DFT results

Crystal & Space group & Case & Functional & Remark & Result \\
\hline
ZnAlON & Pmc2$_1$ & substitutional nickel on the zinc site & r2SCAN with HSE06 band edges & further charges may be stable & (0/+) thermodynamic transition level above the valence band edge 0.99 eV; (0/+) thermodynamic transition level below the conduction band edge 2.45 eV; (-/0) thermodynamic transition level above the valence band edge 3.06 eV; (-/0) thermodynamic transition level below the conduction band edge 0.38 eV \\
spinel Y$_2$MgS$_4$ & - & substitutional holmium on the yttrium site & r2SCAN with HSE06 band edges & - & number of unpaired electrons outside 4f shells in charge state +1 1; number of unpaired electrons outside 4f shells in charge state 0 0.00 \\